Simulation summary

With hybrid DFT (HSE06), we obtain for the barium aluminum telluride BaAl4Te7 in Pmn21 a calculated Eg^dir of 2.21 eV, a calculated Eg^SOC of 2.01 eV and a calculated Eg^dir (with SOC) of 2.01 eV.

With DFT (r2SCAN), we obtain for the magnesium ruthenium boride MgRuB in Fddd a ρλ figure of merit along the worst transport axis of 27.9 ×10⁻¹⁶ Ω m².

With DFT (r2SCAN), we obtain for Sc6InAs2Te3 in C2/m an absorption cross section per unit volume of a small sphere in water from 400 to 700 nm of 15 μm²/μm³ and an absorption cross section per unit volume of a small sphere in water from 700 to 1350 nm of 8.6 μm²/μm³.

Calculations on rutile CrO2 in P42/mnm with r2SCAN+U yield an ωp of 2.07 eV, an RMS Fermi velocity of 3.35 ×10⁵ m/s, a bulk resistivity × electron mean free path of 39.2 ×10⁻¹⁶ Ω m², a minimum plasma energy ħω_p of 1.81 eV, a largest principal value of ωp of 2.18 eV and a ρλ along the most favorable axis of 35.8 ×10⁻¹⁶ Ω m². As measured, CrO2 (rutile, P42/mnm) has a plasma energy of 2 eV (film, approximate, decoupled (unscreened) plasma energy, optical reflectivity).

With r2SCAN+U+rVV10, we obtain for the sodium silver molybdenum bromide NaAgMoBr6 in P-31c a VBM offset between the two spin channels of 0.13 eV and an onset of opposite-spin states above the bottom of the conduction band of 1.85 eV.

Calculations on the hafnium nickel palladium arsenide Hf3Ni3PdAs4 in Pm with DFT (r2SCAN) yield a g(EF) of 0.096 per eV per atom.

With PBEsol+DMFT at 600 K with a fixed double counting, we obtain for the cobalt boride Co9B in Cmcm (double counting: fixed, bands: pbesol, kelvin: 600) a magnetic-ion share of the DMFT DOS at the gap edge where that share is smaller (0 if gapless or if a wide band sets the gap) of 0.00 %.

With r2SCAN+SOC, we obtain for conduction electrons in InGeSe in R-3m (remark: The undoped crystal's own electrons and holes change the coefficient by 10 μV/K or more up to 10¹⁸ per cm³ at 900 K, and the second set's often at heavier doping and lower temperature too. Those values hang on the gap, and on giving electrons and holes the same relaxation time. r2SCAN usually makes a gap too narrow. HSE06 gives these bands a gap of 0.71 eV) a S at carrier concentration 1e+18 cm⁻³ and T = 900 K of -205 uV/K and a S at carrier concentration 1e+19 cm⁻³ and T = 900 K of -151 uV/K.